DFT results

compound  symmetry  theory  result
Nb4MoNi  P4/mmm  r²SCAN  conventional cell volume 98.12 Å³; number of atoms in the cell 6
ZnO2  I41/amd  r²SCAN  conventional cell volume 140.4 Å³; number of atoms in the cell 12
Sn6SiS2O6  R3m  rVV10  cell volume V (hexagonal axes, Z = 3) 983.5 Å³; volume per atom 21.86 Å³
TaNbN2  Pc  PET-MAD-S 1.6 (machine-learned potential)  volume of the conventional unit cell (8 atoms) 86.74 Å³; volume per atom 10.84 Å³